DFT results

VNb₄Ta₄ (I4/mmm) was studied in DFT-r2SCAN, where its sizes of spin moments (with spin-orbit coupling, V) equals 1.64 μB.

Within r²SCAN+U, KUO₅C (P6₃/mmc) is found to have a sizes of spin moments (with spin-orbit coupling, U) of 0.68 μB.

double perovskite OsCa₃O₆ was studied in DFT-r2SCAN, where its sizes of spin moments (with spin-orbit coupling, Os) equals 0.84 μB.

Within DFT-r2SCAN, TiMnAu4 (P4/mmm) is found to have a sizes of spin moments (with spin-orbit coupling, Ti) of 0.66 μB, a sizes of spin moments (with spin-orbit coupling, Mn) of 4.20 μB and a net spin moment (with spin-orbit coupling) of 3.42 μB per formula unit.

Au₂MnCuO₆ (C2/c) was studied in r²SCAN+U, where its sizes of spin moments (with spin-orbit coupling, Cu) equals 0.80 μB and its sizes of spin moments (with spin-orbit coupling, Mn) equals 3.23 μB.

Within DFT-r2SCAN, SnMnZr (P6₃/mmc) is found to have a sizes of spin moments (with spin-orbit coupling, Zr) of 0.27 μB, a sizes of spin moments (with spin-orbit coupling, Mn) of 3.74 μB and a net spin moment (with spin-orbit coupling) of 3.39 μB per formula unit.

Li2NpSnCl8 (P-1) was studied in r²SCAN+U, where its sizes of spin moments (with spin-orbit coupling, Np) equals 2.73 μB and its net spin moment (with spin-orbit coupling) equals 2.88 μB per formula unit.

Within r²SCAN+U, Pu₂AgRb₃O₉ (P3̄m1) is found to have a sizes of spin moments (with spin-orbit coupling, Pu) of 1.28 μB.

Within DFT-r2SCAN, IrPtAgO₆ (P3̄1c) is found to have a sizes of spin moments (with spin-orbit coupling, Ir) of 0.62 μB.

Within DFT-r2SCAN, PbYb2AlF9 (P-1) is found to have a sizes of spin moments (with spin-orbit coupling, Yb) of 0.32 μB and a net spin moment (with spin-orbit coupling) of 0.53 μB per formula unit.

KHg2F8 (C2/m) was studied in r²SCAN+rVV10, where its sizes of spin moments (with spin-orbit coupling, Hg) equals 0.17 μB.

Within DFT-r2SCAN, PtCo₂Ti₂ (Cmcm) is found to have a sizes of spin moments (with spin-orbit coupling, Ti) of 0.36 μB and a sizes of spin moments (with spin-orbit coupling, Co) of 1.28 μB.

Within r²SCAN+rVV10, Cr₂CuTe₄ (Fd3̄m) is found to have a sizes of spin moments (with spin-orbit coupling, Cr) of 3.08 μB and a net spin moment (with spin-orbit coupling) of 5.56 μB per formula unit.

Within DFT-r2SCAN, PtFe₃Ta₂ (P6₃/mmc) is found to have a sizes of spin moments (with spin-orbit coupling, Fe) of 2.67 μB.

PbCeOS2 (P4/nmm) was studied in DFT-r2SCAN, where its sizes of spin moments (with spin-orbit coupling, Ce) equals 0.40 μB.

Within r²SCAN+rVV10, U₂LaK₃S₆ (C2/m) is found to have a sizes of spin moments (with spin-orbit coupling, U) of 2.42 μB and a net spin moment (with spin-orbit coupling) of 5.77 μB per formula unit.